Simulation summary

r2SCAN+rVV10 gives the interchange of one Cu atom and one Hg atom in Cu2HgSnTe3S in Cm (charge: 0) an energy cost of swapping two nearby atoms of 0.14 eV. DFT (r2SCAN) gives Ca/Ti site exchange in CaTiN<sub>2</sub> in Pmmn (charge: 0) an energy cost of swapping two nearby atoms of 3.04 eV. DFT (r2SCAN) gives Ge and Sn on each other's sites in Ca2SnGe2 in P4/mbm (charge: 0) an energy cost of swapping two nearby atoms of 0.65 eV. r2SCAN+U gives Mg/V site exchange in Mg<sub>3</sub>VO<sub>4</sub> in Cmmm (charge: 0) an energy cost of swapping two nearby atoms of 0.02 eV. DFT (r2SCAN) predicts that Cu and In on each other's sites in Cu6InO8 in Fm-3m (charge: 0) has an energy cost of swapping two nearby atoms of 2.92 eV. DFT (r2SCAN) predicts that Co/N site exchange in tetracobalt nitride in Pm-3m (charge: 0) (remark: ends as another defect, in which an exchanged atom lies far from the site that it was given) has an energy cost of swapping two nearby atoms of 5.21 eV.